Crystal	Space group	Method	Result
cytosine monohydrate (C$_{4}$H$_{7}$N$_{3}$O$_{2}$)	-	r2SCAN+D3(BJ)	volume of the conventional unit cell (64 atoms) 561.0 Å³; volume per atom 8.765 Å³
CaAgAuZn$_{2}$	Imm2	DFT (r2SCAN)	volume of the conventional unit cell 199.2 Å³; number of formula units Z 2
Mg$_{8}$SSe$_{4}$Te$_{3}$	P3m1	DFT (PBE)	volume of the conventional unit cell 464.4 Å³; number of formula units Z 1
ditantalum nitride (Ta$_{2}$N)	P4/nmm	DFT (r2SCAN)	volume of the conventional unit cell (6 atoms) 78.72 Å³
Mo$_{2}$CoGe	F$\bar{4}$3m	DFT (PBEsol)	volume of the conventional unit cell 219.6 Å³; number of formula units Z 4
LiScZr2O6	R3	hybrid DFT (HSE06)	volume of the conventional unit cell (hexagonal axes) 358.2 Å³; number of atoms in the cell 30; volume per atom 11.94 Å³
bismite (bismuth oxide)	-	MACE-MPA-0 (machine-learned potential)	volume of the conventional unit cell (Z = 4) 344.7 Å³
SrO2	Immm	DFT (PBEsol)	volume of the conventional unit cell 89.38 Å³; number of atoms in the cell 6; volume per atom 14.90 Å³